Calculated properties

- MnInAlS4 (I-4, no. 82): r²SCAN conventional cell volume (Z = 2) 324.8 Å³
- Ba5SrTi4O14 (Amm2, no. 38): rigid-ion Morse (force field) conventional cell volume 676.6 Å³, number of formula units Z 2, volume per atom 14.10 Å³